When RbLaSe4 (space group P4/nbm, no. 125) is calculated with r2SCAN+rVV10, the average energy of the polar LO modes is 19 meV and the zero-frequency permittivity ε(0) used in polaron modelling is 9.5.